| Formula | Symmetry | Functional | Result |
|---|---|---|---|
| Sr2HfTiO6 | I4/m | PBEsol | volume of the conventional unit cell 252.3 Å³; number of formula units Z 2 |
| Pt₅Au₃ | R3̄m | MACE-MPA-0 (machine-learned potential) | unit cell volume (hexagonal axes) 393.7 Å³; number of atoms in the cell 24 |
| NiPt₃Ge₂Si₂ | Pm | MACE-MPA-0 (machine-learned potential) | unit cell volume (Z = 1) 122.3 Å³; volume per atom 15.29 Å³ |
| Y₂BiCu₃O₆ | C2/m | HSE06 | cell volume 380.9 Å³; number of atoms in the cell 24 |
| Ti₂TaC₃ | P3̄m1 | PET-OMAD-S (machine-learned potential) | volume of the conventional unit cell 61.41 Å³; number of formula units Z 1 |
| Ca8La8Fe8Sn7GeO48 | P1 | r2SCAN+U | unit-cell volume (80 atoms) 984.0 Å³; volume per atom 12.30 Å³ |
| BaYSe₂F | P4/mmm | r2SCAN+D3(BJ) | unit cell volume (5 atoms) 134.2 Å³ |
| Fe3S | I-4 | r2SCAN | volume of the unit cell (Z = 8) 392.6 Å³ |
| InGaSTe | C2 | PBEsol | cell volume V 428.1 Å³; number of formula units Z 4 |
| LiAuGe | P6₃/mmc | LDA | unit-cell volume (6 atoms) 95.57 Å³ |
| AgC₅N₆H₃ | P2₁/c | PBEsol | volume of the unit cell (60 atoms) 648.0 Å³; volume per atom 10.80 Å³ |
| Co₄GaGe₃ | R3 | r2SCAN | cell volume V (hexagonal axes) 293.8 Å³; number of atoms in the cell 24 |